{"compound": "rhombohedral MoS₂(0001) with a Sr₃Ti₂O₇(001) overlayer", "method": "r2SCAN+rVV10", "work of interfacial separation [J/m2]": 0.45, "minimum atom–atom distance between film and substrate [Å]": 3.20, "potential step due to the interface dipole [eV]": -0.79}
{"compound": "In(101) with a Fe₃O₄(111) overlayer", "method": "r2SCAN+rVV10", "work of interfacial separation [J/m2]": 1.39, "minimum atom–atom distance between film and substrate [Å]": 2.24, "work function of Fe₃O₄ minus that of In [eV]": 0.724}
{"compound": "Be(10-10) with an In(101) overlayer, lattice match 4", "method": "r2SCAN+rVV10", "work of interfacial separation [J/m2]": 1.56, "minimum atom–atom distance between film and substrate [Å]": 2.57, "work function of In minus that of Be [eV]": -0.551}
{"compound": "Pnnm RuSb2(110) on P-4m2 InGaP2(112) [zincblende (110)]", "method": "r2SCAN+rVV10", "work of interfacial separation [J/m2]": 0.92, "minimum atom–atom distance between film and substrate [Å]": 2.49, "potential step due to the interface dipole [eV]": -0.43}
{"compound": "Lu₂O₃(110) with a TaB₂(10-11) overlayer", "method": "r2SCAN+rVV10", "remark": "this method failed a lab check: work of separation", "work of interfacial separation [J/m2]": 1.33}
{"compound": "P4/nmm ZrS(001) on R-3m As(0001)", "method": "r2SCAN+rVV10", "work of interfacial separation [J/m2]": 0.489, "minimum atom–atom distance between film and substrate [Å]": 2.90, "work function of ZrS minus that of As [eV]": -0.971}
{"compound": "Re(0001) coating on tungsten carbide-type TaN(10−10)", "method": "r2SCAN+rVV10", "work of separation (WoS) [J/m2]": 3.16, "work of adhesion (lesser of the work of separation and twice the metal surface energy) [J/m2]": 3.16, "contact angle [deg]": 91, "metal–substrate distance [Å]": 1.93}
{"compound": "AgAlS₂(110) with a Si(110) overlayer", "method": "r2SCAN+rVV10", "work of separation (WoS) [J/m2]": 1.48, "d_min across the interface [Å]": 2.17, "interface dipole barrier [eV]": 0.32}